ZrTiPt2Si2 (space group R3m), neutral Pt vacancy (next to 4 Si, 1 Ti and 3 Zr), 24-atom cell, from the pure elements
functional: MACE-MPA-0 (machine-learned potential)
formation energy: 2.38 eV

MgNbNi2 (space group P4/mmm, tetragonal)
functional: r2SCAN meta-GGA
Nb 4d partial density of states at the Fermi level per eV per Nb atom: 0.92
Ni 3d partial density of states at the Fermi level per eV per Ni atom: 0.55

Ta5Mn (space group Cmmm)
functional: r2SCAN meta-GGA
total DOS at the Fermi energy calculated with SOC: 0.98 per eV per atom
E_coh with spin-orbit coupling: 6.77 eV atom⁻¹

BaV2Cl6 (space group P-31m, trigonal)
functional: r2SCAN+U+rVV10
E above hull: 55 meV per atom
D_calc: 3.11 g/cm^3

Ta2V4Si3C3 (space group C2/c)
functional: r2SCAN meta-GGA
mean imaginary dielectric constant ε₂ due to interband transitions at wavelengths of 800 to 2500 nm: 42

Sc2AsTe (space group P63/mmc), -2% biaxial strain in the (0001) plane
functional: r2SCAN+D3(BJ)-ATM
DOS within ~0.2 eV of E_F: 0.502 states/eV per atom
strain energy per atom: 8.272 meV per atom
average in-plane stress (σ_xx + σ_yy)/2 (tensile > 0): -3.052 GPa

RbTcBr5 (space group C2/c)
functional: HSE06 hybrid DFT
calculated minimum direct band gap: 1.40 eV

Ca2Ag3TaO6 (space group C2/m, monoclinic), conduction electrons
functional: r2SCAN with spin–orbit coupling
maximum power factor divided by relaxation time at 900 K with a Seebeck coefficient magnitude of at least 100 μV/K: 22 ×10¹⁰ W/(m K² s)

ZrSHCl (space group R3m, rhombohedral), 2D sheet, 1 layer
functional: r2SCAN+D3(BJ)
cleaving energy: 0.36 J/m2

BaPbGeO4 (space group P212121, orthorhombic)
functional: r2SCAN meta-GGA
m_e* along a: 0.96 m_0
electron effective mass along [010]: 2.9 m_0
electron effective mass along the c axis: 3.8 m_0

C16H28Cu4I4N4O2S2 (space group P-1, triclinic)
functional: r2SCAN+rVV10
modulus of the sulfur nuclear quadrupole coupling e²Qq/h: 30.9 MHz
S NQR frequency ν_NQR (highest line): 16.6 MHz

Be2SnGeP4 (space group I-4, tetragonal)
functional: r2SCAN meta-GGA
G-modulus: 62 GPa
elastic modulus (E): 149 GPa